First-principles data

Task: estimate the r2SCAN, quasi-harmonic to first order result for rhombohedral PuB₂C (R3̄m, #166).
Answer: r²SCAN orientation-averaged coefficient of linear thermal expansion at 300 K 6.0 ppm/°C, average linear thermal expansion coefficient from 300 to 1000 K calculated with r2SCAN 7.6 ppm/°C, r2SCAN-calculated mean Grüneisen constant at 300 K 1.10 and thermal pressure coefficient αK_T at 300 K calculated with r²SCAN 2.68 MPa/K

Task: estimate the r2SCAN, quasi-harmonic to first order result for hexagonal hafnium gallium carbide (Hf₄GaC₃) (P6₃/mmc, #194).
Answer: r²SCAN orientation-averaged coefficient of linear thermal expansion at 300 K 6.2 ppm/°C, average linear thermal expansion coefficient from 300 to 1000 K calculated with r2SCAN 7.09 ppm/°C, r2SCAN-calculated mean Grüneisen constant at 300 K 1.44 and thermal pressure coefficient αK_T at 300 K calculated with r²SCAN 3.34 MPa/K

Task: estimate the r2SCAN, quasi-harmonic to first order result for hexagonal hafnium aluminum boride (Hf₃AlB₈) (P6/mmm, #191).
Answer: r²SCAN orientation-averaged coefficient of linear thermal expansion at 300 K 6.3 ppm/°C, average linear thermal expansion coefficient from 300 to 1000 K calculated with r2SCAN 8.14 ppm/°C, r2SCAN-calculated mean Grüneisen constant at 300 K 1.53 and thermal pressure coefficient αK_T at 300 K calculated with r²SCAN 4.26 MPa/K